1. HgCd₇Te₈ (space group F4̄3m), point defect Cdᵢ: r²SCAN+rVV10 with HSE06 band edges (remark: further charges may be stable) (+2/+1) level relative to the valence band maximum 1.24 eV, (+2/+1) level's depth below the conduction band minimum 0.04 eV, (+1/0) level relative to the valence band maximum 1.27 eV, donor ionization energy (+1/0) 0.01 eV
2. Cs2ThBr8 (space group C2/m): HSE06 computed minimum direct energy gap 3.30 eV, computed Eg (with SOC) 3.22 eV, computed lowest direct energy gap with spin–orbit effects 3.27 eV
3. Y4AlSe3 (space group Pm-3m): r²SCAN interband imaginary permittivity ε″ at 0.5 eV 23, interband imaginary permittivity ε″ at 0.75 eV 35, interband imaginary permittivity ε″ at 1 eV 19, interband imaginary permittivity ε″ at 1.25 eV 21, interband imaginary permittivity ε″ at 1.5 eV 12, interband imaginary permittivity ε″ at 2 eV 7.4
4. La2YO4 (space group R-3m): r²SCAN formation energy -3.38 eV atom⁻¹
5. lanthanum hafnium oxynitride (LaHfO₂N) (space group I2₁2₁2₁): r²SCAN (remark: signs depend on the cell's orientation) Pockels coefficient r52 5.10 pm/V, Pockels coefficient r63 4.25 pm/V, Pockels coefficient r41 2.03 pm/V
6. indium vanadate-I, point defect P_O (site 1 of 5), substituted fraction x = 1/32: r²SCAN total spin magnetic moment of the cell 1 Bohr magnetons, largest local magnetic moment (spin contribution) 0.366 Bohr magnetons
7. PdTiO₄ (space group I4₁md), point defect V_O, 8b site (0, 0.3, 0.5), in equilibrium with the compound's decomposition products: r²SCAN with HSE06 band edges (remark: further charges may be stable) ΔEf(q = +1) with the Fermi energy at the VBM 0.32 eV, ΔEf(q = 0) with the Fermi energy at the VBM 1.73 eV
8. Fm3̄m Ni(111) on Im3̄m K(111): r²SCAN+rVV10 ideal work of separation 1.19 J/m^2, shortest interatomic distance across the interface 2.99 Å, work function of Ni minus that of K 2.63 eV
9. CaSi₂C₂ (space group R3̄m): HSE06 computed minimum direct energy gap 1.92 eV, D_calc 3.17 g cm⁻³
10. WSn2S6 (space group R-3): rVV10 bulk modulus B 39 GPa
11. YNbPt₆ (space group P4/mmm): r²SCAN (remark: metallic, and in good metals electrons carry most of the heat) ratio of bulk to shear moduli (K/G) 2.22, vl 4.55 km/s, shear wave velocity 2.41 km/s, Debye sound velocity vD 2.70 km/s, Debye temperature θD 316 K, theoretical minimum κL 0.81 W/(m K)
12. Zn₅Te₄Se (space group I4̄): r²SCAN+rVV10 volume 26.9 Å³/atom
13. ScPuBr₅ (space group P2₁/m): r²SCAN+rVV10 shifted to the HSE06 gap long-wavelength refractive index 3.53, electronic part of the relative permittivity (εel) 12.5, real refractive index (589 nm) 1.85, birefringence Δn at long wavelengths 2.308, optical anisotropy Δn (589 nm) 0.616, optical absorption edge at 1 μm⁻¹ (direct transitions only) 0.41 eV
14. In₄AlP₃Sb₂ (space group Imm2), at the lattice parameters of In₄AlAs₃Sb₂: r²SCAN computed minimum direct energy gap 0.158 eV
15. a-Ge₀.₈₅Al₀.₁La₀.₀₅O₁.₉₂₅: r²SCAN+rVV10 (remark: a learned potential made the glass) Born effective charge averaged over Al atoms 2.83 e, Born effective charge averaged over Ge atoms 3.34 e, Born effective charge averaged over La atoms 4.02 e, Born effective charge averaged over O atoms -1.72 e
16. BaAg₂O₂ (space group I4₁/amd), point defect Baᵢ: HSE06 (remark: further charges may be stable) (+2/+1) level relative to the valence band maximum 2.60 eV, (+2/+1) level's depth below the conduction band minimum 0.46 eV, (+1/0) level relative to the valence band maximum 2.75 eV, donor ionization energy (+1/0) 0.31 eV
17. Sr₂In (space group Cmcm): r²SCAN net spin moment 0.07 μB per atom
18. CdZn₄Se₄S (space group Imm2): HSE06 highest principal lattice thermal conductivity at room temperature from the Peierls–Boltzmann equation with the HSE06 hybrid functional 11.63 W/(m K)
19. bridgmanite (MgSiO3) (space group Pnma): r²SCAN Si 3p electron count per atom (filled states) 0.9, occupied Si 3p band center relative to the valence band maximum -5.56 eV, O 2p electron count per atom (filled states) 5.3, occupied O 2p band center relative to the valence band maximum -2.72 eV
20. Y₂RhZn (space group P2₁/m): r²SCAN real relative permittivity (n² − k²) at 633 nm -4.4, imaginary part of the dielectric constant at a wavelength of 633 nm 14
21. V₅Si (space group Cmmm): r²SCAN bulk modulus B 201 GPa
22. monoclinic hafnia (space group P2₁/c), Ta_Hf-Nᵢ pair: HSE06 (remark: Ta_Hf–N_i can rearrange into a lower defect) metastable (+2/+1) level relative to the valence band maximum 2.25 eV, metastable (+2/+1) level's depth below the conduction band minimum 3.43 eV, metastable (+1/0) level relative to the valence band maximum 2.11 eV, metastable donor ionization energy (+1/0) 3.58 eV, metastable acceptor ionization energy (0/−1) 4.18 eV, metastable (0/−1) level's depth below the conduction band minimum 1.51 eV
23. Ni2P3O10 (space group P21/m): HSE06 computed bandgap 1.17 eV
24. ZrVO4 (space group C2/c): r²SCAN volume 10.4 Å³/atom
25. MgMnCo₂ (space group P4/mmm), under biaxial strain of -0.75% in the (001) plane: r²SCAN out-of-plane strain ε⊥ for the (001) orientation 0.723 %
26. fluorite-type lutetium dihydride: PBEsol electron-phonon coupling parameter 0.264, electronic mean free path at room temperature 12.03 nm
27. Hf2BiSb (space group P4mm): r²SCAN optical absorption per unit volume of a small spherical particle in water between 400 and 700 nm 13 μm²/μm³, optical absorption per unit volume of a small spherical particle in water between 700 and 1350 nm 5.7 μm²/μm³
28. Sr₂ClF₃ (space group P3̄m1): r²SCAN electron DOS effective mass 0.50 m₀, effective DOS Nc (T = 300 K) 8.9e+18 cm^-3, energy difference between the first and second conduction bands 1.77 eV, mh* 3.3 m₀, hole density-of-states effective mass 4.1 m₀, effective valence band density of states (300 K) 2.1e+20 cm^-3
29. Sr₃PtIn₃Sn₂ (space group P6̄2m), uniaxial strain ∥ [0001]: +1%: mBEEF N(E) within ~0.2 eV of EF 0.368 states/eV per atom
30. BiRhSe (space group P2₁3): r²SCAN (remark: signs depend on the cell's orientation) electronic contribution to the electro-optic coefficient r41 1.18 pm/V
31. amorphous Si2N2O, Mo on Si's site, mean over sites: HSE06 (remark: this method missed its lab check in oxides; a learned potential made the glass; only 3 of 6 sites gave a value; often inside a band) vertical charge transition level above the VBM, charge +1 to +2 -0.30 eV, +1 → +2 charge transition level below the conduction band bottom, atoms fixed in the relaxed structure of charge state +1 5.15 eV
32. Fe₂RuZnN (space group P4/mmm): r²SCAN plasma frequency 3.13 eV, Fermi-surface rms average of vF 2.88 ×10⁵ m/s, product of electrical resistivity ρ and carrier mean free path λ 15.7 ×10⁻¹⁶ Ω m², ωp,min 2.06 eV, maximum plasma frequency 3.55 eV, ρλ product along the best axis 12.8 ×10⁻¹⁶ Ω m²